DFT results

MoPd3 in I4/mmm | EAM (force field) | cell volume V (Z = 2) 124.5 Å³
rhombohedral FeF3 in R-3c | LDA (remark: doubtful: it relaxed to a cell whose proportions differ from the given one's by over 8%) | cell volume V (hexagonal axes, 24 atoms) 271.8 Å³ | volume per atom 11.33 Å³
NbPd12Cu3 in P4/mmm | r2SCAN | cell volume V (Z = 1) 231.2 Å³ | volume per atom 14.45 Å³
Zr3MoN4 in Cmmm | MACE-MPA-0 (machine-learned potential) | cell volume V 188.2 Å³ | number of atoms in the cell 16